compound  space group  system  functional  remark  result
monoclinic GaCsSe$_{3}$  P2$_{1}$/c  H interstitial  r²SCAN+rVV10 with HSE06 band edges  -  zero-phonon line for electron capture in charge state 0 1.62 eV; structural relaxation energy after a defect of charge 0 captures an electron 0.93 eV; avg. phonon energy (e⁻ capture at q = 0) 46 meV; configuration-coordinate crossing-point barrier for electron capture by the 0 charge state 0.13 eV; emission peak energy for radiative electron capture in charge state 0 0.69 eV; PL FWHM (300 K, electron capture, initial charge 0) 0.58 eV
heidornite (Na$_{2}$Ca$_{3}$B$_{5}$O$_{18}$S$_{2}$H$_{2}$Cl)  -  Be incorporated on the B sublattice, site 4e at 0 0.81 0.25  r²SCAN with HSE06 band edges  further charges may be stable  zero-phonon line for electron capture in charge state 0 4.94 eV; structural relaxation energy after a defect of charge 0 captures an electron 1.52 eV; avg. phonon energy (e⁻ capture at q = 0) 101 meV; S (Huang–Rhys, lower bound) for e⁻ capture at q = 0 15.0; configuration-coordinate crossing-point barrier for electron capture by the 0 charge state 1.92 eV; emission peak energy for radiative electron capture in charge state 0 3.42 eV
ZrO2  P42/nmc  interstitial Mo  HSE06  -  zero-phonon line for electron capture in charge state +3 3.07 eV; structural relaxation energy after a defect of charge +3 captures an electron 0.88 eV; avg. phonon energy (e⁻ capture at q = +3) 65 meV; S (Huang–Rhys, lower bound) for e⁻ capture at q = +3 13.4; configuration-coordinate crossing-point barrier for electron capture by the +3 charge state 1.37 eV; emission peak energy for radiative electron capture in charge state +3 2.19 eV
periclase (magnesium oxide)  -  C incorporated on the O sublattice  HSE06  -  ZPL position for hole capture by a center of charge -1 3.75 eV; relaxation energy E$_{rel}$ (hole capture, initial charge -1) 1.18 eV; average vibrational quantum for hole capture by a center of charge -1 71 meV; lower bound to the Huang-Rhys S factor for hole capture at a centre in charge state -1 16.7; classical barrier ΔE$_{b}$ for non-radiative hole capture in the -1 charge state 1.40 eV; PL peak position for radiative hole capture by the -1 charge state 2.57 eV
orthorhombic Cs$_{3}$AsS$_{4}$ (cesium tetrathioarsenate)  Pnma  vacancy on the S sublattice, site 4c at 0.21 0.25 0.75  r²SCAN+rVV10 with HSE06 band edges  further charges may be stable; From another starting structure this defect rearranged the whole cell, so a lower form exists, its energies are upper limits, and its levels may be wrong  zero-phonon line for electron capture in charge state +1 2.50 eV; structural relaxation energy after a defect of charge +1 captures an electron 0.89 eV; avg. phonon energy (e⁻ capture at q = +1) 34 meV; S (Huang–Rhys, lower bound) for e⁻ capture at q = +1 26.3; configuration-coordinate crossing-point barrier for electron capture by the +1 charge state 0.73 eV; emission peak energy for radiative electron capture in charge state +1 1.61 eV
rhombohedral lanthanum oxyfluoride  -  N incorporated on the O sublattice  r²SCAN with HSE06 band edges  -  zero-phonon line for electron capture in charge state 0 3.71 eV; structural relaxation energy after a defect of charge 0 captures an electron 1.08 eV; avg. phonon energy (e⁻ capture at q = 0) 43 meV; S (Huang–Rhys, lower bound) for e⁻ capture at q = 0 25.3; configuration-coordinate crossing-point barrier for electron capture by the 0 charge state 1.60 eV; emission peak energy for radiative electron capture in charge state 0 2.63 eV
hexagonal Ba$_{3}$BO$_{3}$As  P6$_{3}$/mmc  N incorporated on the O sublattice  r²SCAN with HSE06 band edges  further charges may be stable  zero-phonon line for electron capture in charge state 0 1.66 eV; structural relaxation energy after a defect of charge 0 captures an electron 0.65 eV; avg. phonon energy (e⁻ capture at q = 0) 65 meV; S (Huang–Rhys, lower bound) for e⁻ capture at q = 0 10.0; emission peak energy for radiative electron capture in charge state 0 1.01 eV
Hf2N2Se  P63/mmc  interstitial Hf  r²SCAN with HSE06 band edges  further charges may be stable  zero-phonon line for electron capture in charge state +4 0.90 eV; structural relaxation energy after a defect of charge +4 captures an electron 0.33 eV; avg. phonon energy (e⁻ capture at q = +4) 48 meV; S (Huang–Rhys, lower bound) for e⁻ capture at q = +4 6.9; configuration-coordinate crossing-point barrier for electron capture by the +4 charge state 0.25 eV; emission peak energy for radiative electron capture in charge state +4 0.57 eV
triclinic WCu$_{2}$O$_{4}$  P-1  vacancy on the O sublattice, site 2i at 0.49 0.45 0.66  r²SCAN with HSE06 band edges  further charges may be stable  zero-phonon line for electron capture in charge state +1 1.19 eV; structural relaxation energy after a defect of charge +1 captures an electron 0.45 eV; avg. phonon energy (e⁻ capture at q = +1) 43 meV; S (Huang–Rhys, lower bound) for e⁻ capture at q = +1 10.4; configuration-coordinate crossing-point barrier for electron capture by the +1 charge state 0.31 eV; emission peak energy for radiative electron capture in charge state +1 0.75 eV
Si2(CN2)N2  Aea2  B on Si's site  HSE06  further charges may be stable  zero-phonon line for electron capture in charge state 0 4.72 eV
kesterite ZnCu$_{2}$GeTe$_{4}$  -  Ge antisite on the Zn site  r²SCAN+rVV10 with HSE06 band edges  further charges may be stable  zero-phonon line for electron capture in charge state +2 0.29 eV; structural relaxation energy after a defect of charge +2 captures an electron 0.11 eV; avg. phonon energy (e⁻ capture at q = +2) 16 meV; S (Huang–Rhys, lower bound) for e⁻ capture at q = +2 7.0; configuration-coordinate crossing-point barrier for electron capture by the +2 charge state 0.07 eV; emission peak energy for radiative electron capture in charge state +2 0.18 eV
monoclinic YBS$_{3}$O$_{12}$  C2/c  N incorporated on the O sublattice, site 8f at 0.03 0.25 0.88  r²SCAN with HSE06 band edges  -  zero-phonon line for electron capture in charge state 0 4.65 eV; structural relaxation energy after a defect of charge 0 captures an electron 1.55 eV; avg. phonon energy (e⁻ capture at q = 0) 108 meV; S (Huang–Rhys, lower bound) for e⁻ capture at q = 0 14.4; configuration-coordinate crossing-point barrier for electron capture by the 0 charge state 1.56 eV; emission peak energy for radiative electron capture in charge state 0 3.10 eV
monoclinic AgK$_{2}$As$_{3}$Se$_{6}$  P2$_{1}$/c  F incorporated on the Se sublattice, site 4e at 0.09 0.22 0.06  r²SCAN+rVV10 with HSE06 band edges  -  zero-phonon line for electron capture in charge state 0 1.22 eV; structural relaxation energy after a defect of charge 0 captures an electron 0.80 eV; avg. phonon energy (e⁻ capture at q = 0) 10 meV; S (Huang–Rhys, lower bound) for e⁻ capture at q = 0 79.4; configuration-coordinate crossing-point barrier for electron capture by the 0 charge state 0.06 eV
SrCa(CO₃)₂  Pmc2₁  La substituting for Sr (La_Sr)  r²SCAN with HSE06 band edges  further charges may be stable  ZPL position for hole capture by a center of charge -1 5.22 eV; relaxation energy E$_{rel}$ (hole capture, initial charge -1) 1.95 eV; average vibrational quantum for hole capture by a center of charge -1 90 meV; classical barrier ΔE$_{b}$ for non-radiative hole capture in the -1 charge state 1.37 eV; PL peak position for radiative hole capture by the -1 charge state 3.27 eV; emission FWHM at room temperature for hole capture in charge state -1 1.02 eV
beta-silicon nitride  P6$_{3}$/m  Zn incorporated on the Si sublattice  DD-RSH-CAM  further charges may be stable  zero-phonon line for electron capture in charge state -1 4.57 eV; structural relaxation energy after a defect of charge -1 captures an electron 1.00 eV; avg. phonon energy (e⁻ capture at q = -1) 92 meV; S (Huang–Rhys, lower bound) for e⁻ capture at q = -1 11.0; configuration-coordinate crossing-point barrier for electron capture by the -1 charge state 3.16 eV; emission peak energy for radiative electron capture in charge state -1 3.56 eV
tetragonal Sr$_{3}$O$_{5}$C  I4/mcm  vacancy on the Sr sublattice, site 8h at 0.18 0.68 0  r²SCAN with HSE06 band edges  further charges may be stable  zero-phonon line for electron capture in charge state -1 5.32 eV; structural relaxation energy after a defect of charge -1 captures an electron 0.96 eV; avg. phonon energy (e⁻ capture at q = -1) 50 meV; S (Huang–Rhys, lower bound) for e⁻ capture at q = -1 19.0; configuration-coordinate crossing-point barrier for electron capture by the -1 charge state 4.99 eV; emission peak energy for radiative electron capture in charge state -1 4.37 eV
hexagonal RuMg$_{2}$LiH$_{7}$  P6$_{3}$/mmc  vacancy on the H sublattice, site 2c at 1/3 2/3 0.25  r²SCAN with HSE06 band edges  further charges may be stable  ZPL position for hole capture by a center of charge 0 3.38 eV; relaxation energy E$_{rel}$ (hole capture, initial charge 0) 1.19 eV; average vibrational quantum for hole capture by a center of charge 0 43 meV; lower bound to the Huang-Rhys S factor for hole capture at a centre in charge state 0 27.4; classical barrier ΔE$_{b}$ for non-radiative hole capture in the 0 charge state 1.01 eV; PL peak position for radiative hole capture by the 0 charge state 2.19 eV
orthorhombic HfRbF$_{5}$  Cmce  F interstitial  r²SCAN with HSE06 band edges  -  zero-phonon line for electron capture in charge state 0 6.39 eV; structural relaxation energy after a defect of charge 0 captures an electron 2.53 eV; emission peak energy for radiative electron capture in charge state 0 3.87 eV; PL FWHM (300 K, electron capture, initial charge 0) 1.00 eV
monoclinic RuAsTe  P2$_{1}$/c  vacancy on the Te sublattice  r²SCAN with HSE06 band edges  further charges may be stable  zero-phonon line for electron capture in charge state +1 0.87 eV; structural relaxation energy after a defect of charge +1 captures an electron 0.08 eV; emission peak energy for radiative electron capture in charge state +1 0.79 eV; PL FWHM (300 K, electron capture, initial charge +1) 0.16 eV
MgSeO4  Pnma  Li on Mg's site  r²SCAN with HSE06 band edges  -  zero-phonon line for electron capture in charge state 0 3.86 eV; structural relaxation energy after a defect of charge 0 captures an electron 1.45 eV; avg. phonon energy (e⁻ capture at q = 0) 71 meV; S (Huang–Rhys, lower bound) for e⁻ capture at q = 0 20.4; configuration-coordinate crossing-point barrier for electron capture by the 0 charge state 1.00 eV; emission peak energy for radiative electron capture in charge state 0 2.41 eV
wurtzite zinc oxide  -  Mn incorporated on the Zn sublattice  r²SCAN with HSE06 band edges  -  ZPL position for hole capture by a center of charge 0 1.41 eV; relaxation energy E$_{rel}$ (hole capture, initial charge 0) 0.61 eV; classical barrier ΔE$_{b}$ for non-radiative hole capture in the 0 charge state 0.27 eV; PL peak position for radiative hole capture by the 0 charge state 0.81 eV
AgSnO₅As  C2/c, No. 15  Sn-site Mn  r²SCAN with HSE06 band edges  further charges may be stable  ZPL position for hole capture by a center of charge -1 1.38 eV
sillenite-type Bi$_{12}$GeO$_{20}$  -  Ge interstitial  r²SCAN with HSE06 band edges  -  zero-phonon line for electron capture in charge state +4 1.89 eV; configuration-coordinate crossing-point barrier for electron capture by the +4 charge state 0.02 eV
Bi3(TeO6)(BO3)  P63  interstitial O  r²SCAN with HSE06 band edges  -  zero-phonon line for electron capture in charge state 0 2.14 eV; structural relaxation energy after a defect of charge 0 captures an electron 2.46 eV
orthorhombic Mg$_{5}$Rb$_{2}$As$_{4}$  Cmcm  Sc incorporated on the Mg sublattice, site 8f at 0 0.36 0.61  r²SCAN+rVV10 with HSE06 band edges  further charges may be stable  ZPL position for hole capture by a center of charge 0 1.73 eV; relaxation energy E$_{rel}$ (hole capture, initial charge 0) 0.26 eV; average vibrational quantum for hole capture by a center of charge 0 31 meV; lower bound to the Huang-Rhys S factor for hole capture at a centre in charge state 0 8.3; classical barrier ΔE$_{b}$ for non-radiative hole capture in the 0 charge state 2.07 eV; PL peak position for radiative hole capture by the 0 charge state 1.47 eV
K3P6N11  P4132  K vacancy, site 4a at 0.38 0.38 0.38  r²SCAN with HSE06 band edges  further charges may be stable  zero-phonon line for electron capture in charge state 0 4.57 eV; structural relaxation energy after a defect of charge 0 captures an electron 0.88 eV; avg. phonon energy (e⁻ capture at q = 0) 100 meV; S (Huang–Rhys, lower bound) for e⁻ capture at q = 0 8.8; configuration-coordinate crossing-point barrier for electron capture by the 0 charge state 3.89 eV; emission peak energy for radiative electron capture in charge state 0 3.69 eV
orthorhombic CdMgTe$_{2}$  Pmc2$_{1}$  Cd interstitial  r²SCAN+rVV10 with HSE06 band edges  further charges may be stable  ZPL position for hole capture by a center of charge 0 1.39 eV; relaxation energy E$_{rel}$ (hole capture, initial charge 0) 0.25 eV; average vibrational quantum for hole capture by a center of charge 0 21 meV; lower bound to the Huang-Rhys S factor for hole capture at a centre in charge state 0 12.1; classical barrier ΔE$_{b}$ for non-radiative hole capture in the 0 charge state 1.29 eV; PL peak position for radiative hole capture by the 0 charge state 1.14 eV
orthorhombic Ba$_{2}$YC$_{2}$O$_{6}$F$_{3}$  Pbcn  Ba antisite on the Y site  r²SCAN with HSE06 band edges  further charges may be stable  zero-phonon line for electron capture in charge state 0 5.62 eV; structural relaxation energy after a defect of charge 0 captures an electron 1.25 eV; avg. phonon energy (e⁻ capture at q = 0) 80 meV; configuration-coordinate crossing-point barrier for electron capture by the 0 charge state 3.83 eV; emission peak energy for radiative electron capture in charge state 0 4.37 eV; PL FWHM (300 K, electron capture, initial charge 0) 0.78 eV
xenotime YPO4  I41/amd  Ni on Y's site  r²SCAN with HSE06 band edges  -  ZPL position for hole capture by a center of charge -2 5.54 eV; relaxation energy E$_{rel}$ (hole capture, initial charge -2) 1.42 eV; average vibrational quantum for hole capture by a center of charge -2 60 meV; classical barrier ΔE$_{b}$ for non-radiative hole capture in the -2 charge state 3.00 eV; PL peak position for radiative hole capture by the -2 charge state 4.12 eV; emission FWHM at room temperature for hole capture in charge state -2 0.76 eV
LiHo3Ge2O8F2  C2/c  Cl on O's site, site 8f at 0.16 0.43 0.37  r²SCAN with HSE06 band edges  -  ZPL position for hole capture by a center of charge -1 3.87 eV; relaxation energy E$_{rel}$ (hole capture, initial charge -1) 1.57 eV; average vibrational quantum for hole capture by a center of charge -1 49 meV; lower bound to the Huang-Rhys S factor for hole capture at a centre in charge state -1 32.2; classical barrier ΔE$_{b}$ for non-radiative hole capture in the -1 charge state 0.84 eV; PL peak position for radiative hole capture by the -1 charge state 2.30 eV
MgSnO3  R3c  Mg on Sn's site  r²SCAN with HSE06 band edges  further charges may be stable  zero-phonon line for electron capture in charge state -1 2.03 eV; structural relaxation energy after a defect of charge -1 captures an electron 1.22 eV; avg. phonon energy (e⁻ capture at q = -1) 57 meV; S (Huang–Rhys, lower bound) for e⁻ capture at q = -1 21.3; configuration-coordinate crossing-point barrier for electron capture by the -1 charge state 0.13 eV; emission peak energy for radiative electron capture in charge state -1 0.80 eV
cubic C (carbon)  Fd-3m  N on a lattice site  r²SCAN with HSE06 band edges  -  ZPL position for hole capture by a center of charge 0 3.38 eV; relaxation energy E$_{rel}$ (hole capture, initial charge 0) 1.14 eV; average vibrational quantum for hole capture by a center of charge 0 75 meV; lower bound to the Huang-Rhys S factor for hole capture at a centre in charge state 0 15.2; classical barrier ΔE$_{b}$ for non-radiative hole capture in the 0 charge state 1.11 eV; PL peak position for radiative hole capture by the 0 charge state 2.24 eV